DFT-r2SCAN run on CaScCF (P4/nmm) finished: magnetic moment = 0.00 μB/formula unit